Calculations on the ruthenium molybdenum nitride Ru3MoN2 [P3m1, trigonal] with MS1 yield a unit cell volume of 67.38 Å³ and a number of atoms in the cell of 6.
With DFT-r2SCAN, we obtain for TbAsO4 [I41/amd] a unit cell volume (24 atoms) of 317.3 Å³.
With DFT-r2SCAN, we obtain for the V-Mo-Fe compound V6Mo5Fe [Immm, orthorhombic] a unit cell volume of 335.3 Å³, a number of formula units Z of 2 and a volume per atom of 13.97 Å³.
With PET-MAD-S 1.6 (machine-learned potential), we obtain for Fr3KBrCl3 [Amm2, orthorhombic] a unit cell volume of 692.3 Å³, a number of formula units Z of 2 and a volume per atom of 43.27 Å³.
With DFT-PBE, we obtain for YGe2TaO8 [I-4m2, tetragonal] a unit cell volume (24 atoms) of 292.8 Å³ and a volume per atom of 12.20 Å³.
With DFT-r2SCAN, we obtain for β-barium fluorozirconate a unit cell volume of 479.7 Å³ and a number of atoms in the cell of 32.
With DFT-r2SCAN, we obtain for Fe3Au [Pm-3m] a unit cell volume (Z = 1) of 53.96 Å³.
Calculations on IrAgPtNiAl4 [Pmmm, orthorhombic] with DFT-HSE06 yield a unit cell volume of 111.7 Å³, a number of atoms in the cell of 8 and a volume per atom of 13.97 Å³.
Calculations on Bi3SbSe2STe3 [Cm, monoclinic] with PBE+D3 yield a unit cell volume of 622.5 Å³ and a number of atoms in the cell of 20.
With SevenNet-0 (machine-learned potential), we obtain for the cadmium indium aluminum oxide CdInAlO4 [R3m, rhombohedral] a unit cell volume (hexagonal axes) of 267.4 Å³, a number of atoms in the cell of 21 and a volume per atom of 12.74 Å³.
With DFT-PBEsol, we obtain for the yttrium gallium nitride YGaN2 [P4/mmm, tetragonal] a unit cell volume (Z = 1) of 49.70 Å³.
Calculations on NbBGe2 [P3m1, trigonal] with DFT-PBEsol yield a unit cell volume of 66.49 Å³, a number of formula units Z of 1 and a volume per atom of 16.62 Å³.
With DFT-HSE06, we obtain for the Y-Ag-Au-In compound Y3AgAuIn [I4/mmm, tetragonal] a unit cell volume (Z = 4) of 591.3 Å³ and a volume per atom of 24.64 Å³.
With DFT-r2SCAN, we obtain for AmSb3O9 [Cmcm, orthorhombic] a unit cell volume (Z = 4) of 675.5 Å³.
With MACE-MPA-0 (machine-learned potential), we obtain for TaIr3 [P63/mmc] a unit cell volume (Z = 2) of 120.4 Å³.
With PET-OMat-S (machine-learned potential), we obtain for L12 FePd3 a unit cell volume (Z = 1) of 58.76 Å³ and a volume per atom of 14.69 Å³.
Calculations on nickel monoaluminide [P63/mmc, hexagonal] with DFT-PBEsol yield a unit cell volume of 48.71 Å³ and a number of atoms in the cell of 4.
Calculations on the Dy-Ni-Al compound DyNiAl [P-62m, hexagonal] with DFT-r2SCAN yield a unit cell volume of 160.2 Å³ and a number of atoms in the cell of 9.
With GFN1-xTB (tight binding), we obtain for Al3P2As [P3m1] a unit cell volume (6 atoms) of 128.7 Å³.
With DFT-r2SCAN, we obtain for the Ti-Ta-Al compound TiTaAl6 [P4/mmm, tetragonal] a unit cell volume of 125.2 Å³ and a number of atoms in the cell of 8.
With DFT (LDA), we obtain for AgGaSeTe [I212121, orthorhombic] a unit cell volume (16 atoms) of 427.0 Å³.
Calculations on the Pr-Mn-Ni compound PrMnNi4 [F-43m, cubic] with DFT-r2SCAN yield a unit cell volume (Z = 4) of 343.9 Å³ and a volume per atom of 14.33 Å³.
Calculations on GeSc2Te4 [I-4m2, tetragonal] with rev-vdW-DF2 yield a unit cell volume of 402.9 Å³ and a number of atoms in the cell of 14.
Calculations on the zirconium titanium molybdenum carbide Zr2Ti2MoC4 [Cm, monoclinic] with DFT-PBEsol yield a unit cell volume (Z = 2) of 220.1 Å³.